| Formula | Space group | Method | Electronic mean free path ℓ at T = 300 K [nm] |
|---|---|---|---|
| VTc2Si | Fm-3m | phonons alone in PBEsol, at 300 K | 7.4 |